First-principles data

In experiments on unstrained Si (diamond cubic, Fd-3m), the density is 2329 kg/m³, or 2.329 g/cm³ (298 K). In experiments on unstrained Si (δ-Si, α-La type, P63/mmc), a = 3.8, c = 6.28 Å (decompressed from β-Si). With PBEsol, we obtain for hexagonal diamond Si [P63/mmc] (+2.4% uniaxial strain along [11-20]) a c of 6.305 Å, a mass per unit volume of 2.295 g cm⁻³, an average nearest-neighbor distance of 2.350 Å, a distance from silicon to the closest atom in its first coordination shell of 2.350 Å, a maximum distance from Si to its first-shell neighbors of 2.368 Å and a ⟨ε_⊥⟩ of -0.517 %.